Calculated properties

Q: What does r2SCAN+rVV10 shifted to the HSE06 gap give for SrS2 (C2/c)?
A: The computed offset of the absorption onset above the band gap is 0.53 eV, the direct absorption onset at α = 10 μm⁻¹ is 3.28 eV, the absorption coefficient at 589 nm from direct transitions is 0.00 per μm and the ideal solar cell efficiency for a 0.5 μm thick absorber with direct absorption only is 5.6 %.

Task: estimate the r2SCAN+U result for In2VF6 (P2_1/c).
Answer: shortest V–F bond length 1.91 Å and shortest In–F bond length 2.24 Å

Task: estimate the r2SCAN result for Mg3PN (Pnma).
Answer: energy above the convex hull 0.0 meV/atom, cohesive energy E_c 3.55 eV atom⁻¹ and ρ 2.72 g/cm3

Q: What does r2SCAN with independent particles and HSE06's gap, where absorption reaches 1 per μm give for chalcopyrite CuFeS2 (r2SCAN-optimized structure) (remark: by direct transitions alone, 0.13 eV above the indirect gap)?
A: The computed optical bandgap is 1.71 eV.
In the lab, CuFeS2 (I-42d) shows a band gap of 0.53 eV (chalcopyrite, 298 K).